Calculated properties

r2SCAN+U predicts that SrCrF5 (C2/c) has an EFG tensor eigenvalue V_zz for Sr of -2.97 ×10²¹ V/m², a (V_xx − V_yy)/V_zz at the Sr site of 0.83, a magnitude of e²qQ/h at the Sr site of 21.9 MHz, a highest Sr NQR frequency of 3.44 MHz, an EFG tensor eigenvalue V_zz for Cr of 6.28 ×10²¹ V/m² and a (V_xx − V_yy)/V_zz at the Cr site of 0.91.